{"compound": "MgMn(BO3)2", "space_group": "R-3", "system": "temperature: 300", "method": "r2SCAN+U", "remark": "without scattering by spins", "phonon thermal conductivity κ_ph in the direction where it is highest, from the Boltzmann equation with r2SCAN+U at 300 K [W/(m·K)]": 26.84, "average κ_L at 300 K without isotope scattering (r2SCAN+U, phonon BTE) [W/(m·K)]": 23.55, "r2SCAN+U phonon thermal conductivity in the a direction at 300 K from Boltzmann transport theory [W/(m·K)]": 26.84, "κ_lat,b (300 K, BTE, r²SCAN+U) [W/(m·K)]": 26.84, "κ_ph ∥ c (300 K, BTE, r2SCAN with Hubbard U) [W/(m·K)]": 15.25}
{"compound": "WO2", "space_group": "Fm-3m", "system": "temperature: 300", "method": "r2SCAN+U", "remark": "without scattering by spins", "phonon thermal conductivity κ_ph in the direction where it is highest, from the Boltzmann equation with r2SCAN+U at 300 K [W/(m·K)]": 45.19, "average κ_L at 300 K without isotope scattering (r2SCAN+U, phonon BTE) [W/(m·K)]": 45.92, "r2SCAN+U phonon thermal conductivity in the a direction at 300 K from Boltzmann transport theory [W/(m·K)]": 45.19, "κ_lat,b (300 K, BTE, r²SCAN+U) [W/(m·K)]": 45.19, "κ_ph ∥ c (300 K, BTE, r2SCAN with Hubbard U) [W/(m·K)]": 45.19}